With DFT-r2SCAN, we obtain for titanium copper arsenide (TiCuAs) (P4/nmm) a unit cell volume of 86.40 Å³ and a number of atoms in the cell of 6.
With SCAN, we obtain for ordered GaAs0.5Sb0.5 (P3m1) a unit cell volume of 102.4 Å³, a number of atoms in the cell of 4 and a volume per atom of 25.61 Å³.
With DFT (LDA), we obtain for Cs2NaAsCl6 (Fm-3m) a unit cell volume (Z = 4) of 1065 Å³.
Calculations on barium magnesium lead oxide (Ba6MgPbO2) (Fm-3m) with DFT-PBEsol yield a unit cell volume (40 atoms) of 1294 Å³.
With PBE0+SOC, we obtain for Rb2Ga2SeTe3 (C2) a unit cell volume (16 atoms) of 584.7 Å³ and a volume per atom of 36.54 Å³.
Calculations on InGa5Se5S (Cm) with rVV10 yield a unit cell volume of 621.1 Å³ and a number of atoms in the cell of 24.
With DFT-HSE06, we obtain for titanium arsenide (Ti2As) (P4/nmm) a unit cell volume of 93.99 Å³ and a number of atoms in the cell of 6.
Calculations on LaScSi2O7 (C2) with DFT-PBE yield a unit cell volume of 287.4 Å³ and a number of formula units Z of 2.
Calculations on gold tin germanide (AuSn5Ge) (Cm) with DFT-r2SCAN yield a unit cell volume (Z = 2) of 386.1 Å³.
Calculations on ordered Cd0.8Zn0.2S (I-4m2) with revTPSS yield a unit cell volume of 486.4 Å³, a number of atoms in the cell of 20 and a volume per atom of 24.32 Å³.
With DFT-r2SCAN, we obtain for gold carbide (Au2C) (P63/mmc) a unit cell volume (6 atoms) of 87.38 Å³.
With DFT (LDA), we obtain for MgTi2Zr intermetallic (P4mm) a unit cell volume (4 atoms) of 75.18 Å³ and a volume per atom of 18.79 Å³.